O$_{4}$SiZn$_{2}$ phase III, interstitial hydrogen atom by r²SCAN with HSE06 band edges → transition level above valence band (+1/-1) 4.34 eV, transition level below conduction band (+1/-1) 0.37 eV
Li$_{2}$PbSe$_{3}$Sn (No. 8) by LDA → energy of formation -0.78 eV per atom
Y2RhSn (P21/m), (100) surface, 5.8 Å film by HISS → work function 3.93 eV
CoMo$_{3}$NPt (No. 198) by r2SCAN → magnetisation 0.24 T, spin polarisation at Fermi level -26 %
ordered SnPbS$_{0.5}$SeTe$_{0.5}$ (No. 25) by PBEsol → volume 28.4 Å³ per atom
Al$_{5}$Fe (No. 140) by r2SCAN → field gradient Vzz (Fe) 4.26 ×10²¹ V/m², field gradient's asymmetry (Fe) 0.00
AlGaNP (No. 1) by PET-MAD-S 1.6+D3(BJ) (machine-learned potential) → transverse speed of sound in a polycrystal 4.151 km/s, elastic Debye temperature 557.5 K
Pt7Zn3 (C2/m) by r2SCAN → reflectance (450 nm) 62 %, reflectance (550 nm) 62 %, reflectance (633 nm) 63 %, reflectance (650 nm) 63 %
O$_{8}$SiSn$_{6}$ (No. 216) by SOGGA11 → calculated band gap 1.33 eV
Bi$_{2}$PtRuZr$_{2}$ (No. 122) by r2SCAN → static permittivity 27.1
(0 0 1)-oriented AgLa$_{2}$Sn$_{2}$ surface (No. 12), outermost layer La, subsurface Sn by r2SCAN → tensile surface stress averaged over directions 1.5 N/m
CoIS (No. 12), free-standing 2D crystal, 1 layer by r²SCAN+rVV10 → surface electron affinity 4.50 eV
As$_{2}$PSn$_{2}$Sr$_{2}$ (No. 12) by r²SCAN+rVV10 → resistivity times mean free path along worst axis 128 ×10⁻¹⁶ Ω m²
stannite Cu2ZnGeS4 (I-42m), Zn on Cu's site, in the growth that favours it most by r²SCAN with HSE06 band edges (remark: further charges may be stable) → formation energy with Fermi level in mid gap 0.59 eV
CrGa$_{2}$U (No. 11) by r2SCAN → field gradient Vzz (Cr) 5.76 ×10²¹ V/m², field gradient's asymmetry (Cr) 0.15, quadrupole coupling size (Cr) 20.9 MHz, highest NQR line (Cr) 10.5 MHz, field gradient Vzz (Ga) -3.67 ×10²¹ V/m², field gradient's asymmetry (Ga) 0.62
C$_{9}$H$_{14}$Br$_{5}$Cu$_{2}$N (No. 2) by r²SCAN+rVV10 → mean Bader basin volume (N) 7.5 Å³, mean Bader basin volume (H) 6.2 Å³, mean Bader basin volume (Cu) 12.4 Å³, mean Bader basin volume (C) 10.7 Å³, mean Bader basin volume (Br) 34.4 Å³
Mn$_{2}$O$_{6}$Zn (No. 162) by r²SCAN+U → mean phonon frequency (Zn) 149 cm-1, mean phonon frequency (Mn) 275 cm-1, mean phonon frequency (O) 431 cm-1
La$_{3}$SbSn (No. 65) by r²SCAN+rVV10 → unscreened plasma energy of free electrons 1.36 eV, least unscreened plasma energy over polarisations 1.06 eV, lowest plasmon 12.45 eV, sunlight absorbed by an opaque piece 53 %, daylight through a 10 nm film 31 %, width of hyperbolic range 0.00 eV
film of CdSnAs$_{2}$(110) on cubic CdS(110) by r²SCAN+rVV10 with dielectric-dependent hybrid r²SCAN band edges (remark: not checked against measurements) → valence offset (film less substrate) 1.64 eV, conduction offset (film less substrate) -0.77 eV
Sc4In2O9 (P-3) by HSE06 → calculated band gap 4.58 eV
Cs$_{3}$O$_{3}$Tl (No. 12) by r²SCAN+rVV10 → nearest neighbours (Tl–O) 2.13 Å, nearest neighbours (Cs–O) 2.79 Å
CaSnTi2O6 (Amm2) by PBEsol → bulk modulus 91 GPa
(10$\bar{1}$1)-oriented F$_{6}$Mn$_{2}$Sr surface (No. 162), 3.5 Å film by r2SCAN (remark: doubtful: the result may have an error that comes from the set-up or the analysis) → largest spin moment on one atom 4.304 μB
α-N$_{4}$Si$_{3}$ (No. 159), interstitial lithium atom, in the growth that favours it most by r²SCAN with HSE06 band edges (remark: further charges may be stable) → formation energy with Fermi level in mid gap 0.72 eV
CoLa$_{3}$O$_{6}$ (No. 36) by r²SCAN+U → hole mass (along c) 5.3 m_e, hole mass (along b) 8.8 m_e, hole mass (along a) 27 m_e
Ba$_{2}$Cu$_{4}$GaGe$_{3}$ (No. 115) by r2SCAN → permittivity at 633 nm (ε1) -6.5, permittivity at 633 nm (ε2) 11
Br$_{12}$Ca$_{5}$Mg (No. 12) by r²SCAN+rVV10 shifted to the HSE06 gap → onset of direct absorption at 1 per μm 5.83 eV, calculated onset above band gap 0.18 eV, onset of direct absorption at 10 per μm 6.30 eV, direct absorption at 589 nm 0.00 per μm, efficiency of an ideal solar cell 0.5 μm thick by direct absorption 0.0 %
Ta$_{5}$V (No. 123), +1.5% uniaxial strain along [110] by HSE06 → lowest optical phonon at the zone centre (negative if imaginary) 45.37 cm⁻¹
F$_{10}$NbSb (No. 2), n-type conduction by HSE06 + SOC (remark: The electrons are so heavy that they may hop rather than move in bands, which the calculation assumes) → highest power factor over relaxation time (300 K) 2.4 ×10¹⁰ W/(m K² s), highest power factor over relaxation time (600 K) 1.5 ×10¹⁰ W/(m K² s), highest power factor over relaxation time (900 K) 1.1 ×10¹⁰ W/(m K² s)
Fe$_{10}$W$_{2}$Y (No. 71) by r2SCAN → mean Bader charge (Y) 1.67 e, mean Bader charge (W) 0.07 e, mean Bader charge (Fe) -0.18 e
SnTaTe2 (P63/mmc) by r²SCAN+rVV10 → reflectance (450 nm) 40 %, reflectance (550 nm) 39 %, reflectance (633 nm) 46 %, reflectance (650 nm) 47 %
Li$_{2}$O$_{3}$Ta (No. 71) by r2SCAN → mean phonon frequency 369 cm-1, Debye temperature of the mean phonon frequency 709 K, widest phonon gap 0 cm-1, zero point energy 68.7 meV/atom, isochoric specific heat at 298 K 0.467 J/(g K)